First-principles data

Crystal & Space group & System & experimental value & Theory & Electron work function [eV] \\
\hline
orthorhombic ZnCuPd3 & Cmcm & (001) slab, slab thickness = 8.1 Å & - & HSE12s & 4.77 \\
rhombohedral SnTlPm3Ca3N2 & R-3m & (10-14) slab & - & r2SCAN+rVV10 & 2.21 \\
cubic BiNb3 & Pm-3n & (111) slab & - & r2SCAN meta-GGA & 3.78 \\
SrPt4Ag & F-43m & (100) surface, ending in Ag over 2 Pt & - & r2SCAN meta-GGA & 4.60 \\
monoclinic CoSi & P2_1/c & (011) slab, non-spin-polarized & CoSi (P213): work function 4.87 eV (polycrystal) & r2SCAN meta-GGA & 4.82 \\
orthorhombic Ni3P & Cmcm & (112) slab, outermost layer NiP, subsurface 2 Ni & - & r2SCAN meta-GGA & 4.91 \\
tetragonal Au2PtMg3 & P4/mmm & (110) slab, slab thickness = 6.7 Å & - & HSE12s & 4.06 \\
Y2Ge3 & Immm & (101) surface, ending in Ge over Y & - & r2SCAN meta-GGA & 3.96 \\